Task: estimate the r2SCAN result for NaLaNb2O7 [I-4m2].
Answer: E_f -3.06 eV/atom

Q: What does r2SCAN give for a neutral missing Mn atom in Mn4Co11Ga5 [R-3m] (6c site (0, 0, 0.2), under Mn-rich conditions) (remark: ends as Co on Mn's site beside a vacancy of Co)?
A: The formation energy of the unrelaxed defect is 2.89 eV and the total magnetic moment change ΔM is 0.0 μ_B.

Q: What does r2SCAN+rVV10 give for Sr3PdAs4 [Immm]?
A: The ε_2 at 3 eV excluding the intraband (Drude) term is 11 and the ε_2 at 5 eV excluding the intraband (Drude) term is 6.9.

Q: What does r2SCAN give for the (3 3 1) surface plane of quaternary Heusler MnCoNiSn?
A: The specific surface energy is 1.76 J/m2.

Q: What does r2SCAN give for Pd4AgAu [P2/c]?
A: The ⟨q_Bader⟩(Pd) is -0.01 e, the ⟨q_Bader⟩(Ag) is 0.15 e and the ⟨q_Bader⟩(Au) is -0.12 e.

Q: What does r2SCAN with HSE06 band edges give for a Co-for-Mg substitution in Mg3WN4 [Pmn2_1] (4b (0.25, 0.33, 0.5))?
A: The PL band width W(300 K) for electron capture by the +1 state is 0.49 eV.

Q: What does HSE06 give for As at an interstitial site in 2H-tungsten diselenide?
A: The (2+/0) charge transition level above the VBM is 0.11 eV, the (2+/0) charge transition level below the CBM is 1.41 eV and the (0/-) charge transition level above the VBM is 0.50 eV.

Task: estimate the PBEsol result for neutral Ti on the Nb site in Ti3Nb2Al2C3 [R-3m] (40-atom host supercell).
Answer: DOS near E_F (about ±0.4 eV) 0.363 states/eV per atom

Task: estimate the r2SCAN+U result for Fe10OF19 [Amm2].
Answer: splitting between the top valence band and the next same-spin band 0.00 eV and energy spacing ΔE between the α- and β-spin valence-band tops 0.32 eV

Q: What does r2SCAN+rVV10 give for the NiTe2–1L WSi2N4 interface?
A: The rigid work of separation is 0.286 J/m2, the interfacial separation d_int is 3.55 Å, the contact work function is 4.67 eV and the vacuum level (VL) shift due to the added sheet is -0.234 eV.

Task: estimate the r2SCAN result for Sr2Pt4AgZn3 [P-4m2].
Answer: V_zz(Sr) 1.65 ×10²¹ V/m², electric field gradient asymmetry η at the strontium nucleus 0.50, absolute value of eQV_zz/h at the strontium nucleus 12.1 MHz, position of the highest-frequency peak in the strontium NQR spectrum 1.98 MHz, V_zz(Ag) -0.76 ×10²¹ V/m² and electric field gradient asymmetry η at the silver nucleus 0.00

Task: estimate the r2SCAN result for MnNiCuZn [F-43m].
Answer: unscreened Drude plasma frequency ħω_p 7.28 eV, lowest plasmon energy ħω_pl 14.13 eV, localized surface plasmon resonance quality factor −ε_1/ε_2 at 633 nm 0.50, total solar absorptance of an opaque surface 32 %, daylight transmission at 10 nm thickness 34 % and interband ε_2 averaged over 800–2500 nm 16